Calculated properties

tetragonal AgCa2SrN [P4/mmm]; r2SCAN+rVV10; bulk modulus B$_{0}$: 49 GPa
Sc4PdGa3 [Pmm2]; DFT (r2SCAN); bulk modulus B$_{0}$: 89 GPa
hexagonal InAlS$_{3}$ [P6$_{1}$]; DFT (r2SCAN); bulk modulus B$_{0}$: 32 GPa
LaFe3Si2 [P63/mmc]; DFT (r2SCAN); bulk modulus B$_{0}$: 114 GPa
orthorhombic MgFe$_{2}$B$_{6}$ [Immm]; DFT (r2SCAN); bulk modulus B$_{0}$: 207 GPa
hexagonal MnAuAl [P6$_{3}$/mmc]; DFT (r2SCAN); bulk modulus B$_{0}$: 120 GPa
In2Sc3GaN6 [Pm]; DFT (PBEsol); bulk modulus B$_{0}$: 193 GPa
monoclinic C$_{14}$H$_{15}$BrN$_{2}$O [P2$_{1}$]; r2SCAN+rVV10; bulk modulus B$_{0}$: 10 GPa